Computed values

Task: estimate the HSE06 result for LiGeBO₄ (space group I4̄, No. 82).
Answer: calculated E_g^dir 7.06 eV

Q: What does r²SCAN give for Dy2InGe2 (space group P4/mbm)?
A: The K_0 is 76 GPa.

Task: estimate the r2SCAN+rVV10 result for CaCd₂Sb₂ (space group P3̄m1, No. 164).
Answer: constant-volume specific heat capacity at 298 K 0.239 J/g·K

Task: estimate the r2SCAN+rVV10 result for PbZrO₃(001) covered by BaMgF₄(010).
Answer: interfacial work of separation 0.864 J m⁻², minimum distance across the interface d_min 2.24 angstrom and interfacial dipole energy -0.221 eV

Q: What does r2SCAN with HSE06 band edges give for Sr vacancy in Sr14Nb6O29 (space group P1) (site 1a at 0.62 0.88 0.24) (remark: The perfect crystal gains by a distortion that a defect or a carrier set off in another calculation, so it is probably unstable at 0 K, and these numbers are for the undistorted form)?
A: The no. of unpaired electrons for defect charge +2 is 0.00, the no. of unpaired electrons for defect charge +1 is 1, the no. of unpaired electrons for defect charge 0 is 0.00, the no. of unpaired electrons for defect charge -1 is 1 and the no. of unpaired electrons for defect charge -2 is 0.00.

Q: What does r²SCAN give for Co₂AuSn₂ (space group P3m1, No. 156) (P = 3 GPa)?
A: The frequency of the lowest Γ-point optical mode (negative values denote imaginary frequencies) is 50.62 cm^-1.

Task: estimate the GGA-PBEsol result for K₂YO₆I (space group Fm3̄m, No. 225) ((001) in-plane biaxial strain of +1%).
Answer: strain energy 2.311 meV per atom and mean in-plane stress σ_∥ (positive = tensile) 2.856 GPa

Task: estimate the r²SCAN result for MnFe₂Ga (space group P4/mmm, No. 123) (remark: not the ground state).
Answer: N(E) within ~0.4 eV of E_F 0.678 states/eV per atom, DOS spin polarization near E_F -6.84 % and largest single-site spin moment (m_max) 3.209 μ_B